## Ti$_2$NbC (C2/m)
HISS results
unit cell volume: 112.7 Å³
number of atoms in the cell: 8

## GaGe$_2$Br$_7$ (P-1)
r2SCAN+D4 results
unit cell volume (20 atoms): 655.0 Å³